Computed values

## Rb₂PaUO₆ in P4/mmm, #123
DFT (r2SCAN) results
distance to the convex hull: 1 meV/atom
atomization energy per atom: 6.31 eV per atom
theoretical density: 7.39 g/cm^3
ΔE_f with SOC: -3.292 eV per atom